{"formula": "Mg3Y2La3", "sg": "Immm", "xc": "r2SCAN", "energy above hull [meV/atom]": 24, "cohesive energy [eV/atom]": 3.22, "states at Fermi level [per eV per atom]": 1.19, "unenhanced Sommerfeld coefficient [mJ/(mol K²)]": 22.40, "density [g/cm³]": 4.34}
{"formula": "Ca2Au3GaGe4", "sg": "P-4m2", "xc": "r2SCAN", "energy above hull [meV/atom]": 76, "cohesive energy [eV/atom]": 3.72, "states at Fermi level [per eV per atom]": 0.22, "unenhanced Sommerfeld coefficient [mJ/(mol K²)]": 5.2, "density [g/cm³]": 8.44, "formation energy with spin-orbit coupling [eV/atom]": -0.458}
{"formula": "InRh2Ta2", "sg": "I4/mmm", "xc": "r2SCAN", "energy above hull [meV/atom]": 0.0, "cohesive energy [eV/atom]": 6.32, "states at Fermi level [per eV per atom]": 0.71, "unenhanced Sommerfeld coefficient [mJ/(mol K²)]": 8.40, "density [g/cm³]": 13.44, "formation energy with spin-orbit coupling [eV/atom]": -0.486}
{"formula": "Sn3Au7Gd3", "sg": "P63/m", "xc": "r2SCAN", "energy above hull [meV/atom]": 0.0, "cohesive energy [eV/atom]": 4.20, "states at Fermi level [per eV per atom]": 0.41, "unenhanced Sommerfeld coefficient [mJ/(mol K²)]": 12.5, "density [g/cm³]": 13.06, "formation energy with spin-orbit coupling [eV/atom]": -0.681}
{"formula": "Rh5Ga2As", "sg": "Pbam", "xc": "r2SCAN", "energy above hull [meV/atom]": 12, "cohesive energy [eV/atom]": 5.02, "states at Fermi level [per eV per atom]": 0.67, "unenhanced Sommerfeld coefficient [mJ/(mol K²)]": 12.56, "density [g/cm³]": 10.85}
{"formula": "epsilon-tantalum mononitride (TaN)", "sg": "P-62m", "xc": "r2SCAN", "energy above hull [meV/atom]": 0.0, "cohesive energy [eV/atom]": 7.73, "states at Fermi level [per eV per atom]": 0.08, "unenhanced Sommerfeld coefficient [mJ/(mol K²)]": 0.38, "density [g/cm³]": 14.25, "formation energy with spin-orbit coupling [eV/atom]": -1.350, "expt.": "cohesive energy = 7.8 eV per atom (hexagonal, atomization enthalpy at 298 K, thermochemical cycle), density = 14.36 g/cm³ (hexagonal, theoretical density); TaN (phase not stated): formation enthalpy = -252.3 kJ/mol (298 K)"}
{"formula": "RhMoTa2", "sg": "P4/mmm", "xc": "r2SCAN", "energy above hull [meV/atom]": 25, "cohesive energy [eV/atom]": 7.11, "states at Fermi level [per eV per atom]": 0.64, "unenhanced Sommerfeld coefficient [mJ/(mol K²)]": 6.00, "density [g/cm³]": 14.31, "formation energy with spin-orbit coupling [eV/atom]": -0.375}
{"formula": "ScLa3Sr3Se8", "sg": "R-3m", "xc": "r²SCAN+rVV10", "energy above hull [meV/atom]": 68, "cohesive energy [eV/atom]": 5.19, "states at Fermi level [per eV per atom]": 0.33, "unenhanced Sommerfeld coefficient [mJ/(mol K²)]": 11.7, "density [g/cm³]": 5.00}